Crystal & Functional & Level position in the gap, E_t − E_VBM [eV] & V_oc [V] \\
\hline
400 nm Ga18In18N36 layer (doping level 5E16/cm³) containing Hg impurities & VASP (PBE+U) & 0.7218 & 1.28 \\